With r2SCAN, we obtain for AuCu$_4$ (space group C2/m, No. 12) an energy of formation of 0.0 eV/atom.
With r²SCAN+rVV10, we obtain for amorphous Zr48Ta42Hf10 oxide (remark: a learned potential made the glass) a harmonic heat capacity (500 K) of 0.410 J/(g K) and a harmonic heat capacity (600 K) of 0.425 J/(g K).
Calculations on Cr2Fe (space group P-3m1) with PBEsol yield a density of states within about 0.2 eV of the Fermi level of 0.988 states/eV per atom, a mean Fermi velocity of 3.285 10⁵ m/s, a spin polarisation near the Fermi level of 38.28 %, a largest spin moment on one atom of 1.841 μB and an energy relative to the Fmmm structure of 55.02 meV/atom.
With r2SCAN, we obtain for Fe$_3$Y$_2$Ge$_5$ (space group Ibam, No. 72) a nearest neighbours (Fe–Ge) of 2.33 Å and a nearest neighbours (Y–Ge) of 2.96 Å.
With r²SCAN+rVV10 shifted to the HSE06 gap, we obtain for Cs2HgCl2F2 (space group I4/mmm) an onset of direct absorption at 1 per μm of 4.88 eV, a theoretical onset above band gap of 1.17 eV, an onset of direct absorption at 10 per μm of 5.02 eV, a direct absorption at 589 nm of 0.00 per μm and an efficiency of an ideal solar cell 0.5 μm thick by direct absorption of 0.0 %.
Calculations on CaFe4Sb12 (space group Im-3) with r2SCAN yield a mean Bader charge (Ca) of 1.41 e, a mean Bader charge (Fe) of 0.01 e and a mean Bader charge (Sb) of -0.12 e.
Calculations on Sc$_6$C$_2$OS$_3$ (space group C2/m, No. 12) with r2SCAN yield an elastic constant (C44) of 104 GPa, an elastic constant (C55) of 104 GPa, an elastic constant (C66) of 92.0 GPa, an elastic constant (C15) of -9.2 GPa, an elastic constant (C25) of 9.8 GPa and an elastic constant (C35) of 0.3 GPa.
Calculations on monolayer InSe on Fe(110) with r²SCAN+rVV10 (remark: the sheet didn't stay whole) yield a unrelaxed work of separation of 2.060 J/m², a spacing of 2.179 Å, a work function of the contact of 5.085 eV and a change of vacuum level on adding the sheet of -0.222 eV.